Computed values

With HSE06, we obtain for triclinic Ca5TiSn4(BO3)10 (No. 2) a calculated E_g (with SOC) of 4.99 eV. With r²SCAN, we obtain for hexagonal Hf6RuAl2 (No. 189) a calculated E_g (with SOC) of 0.00 eV.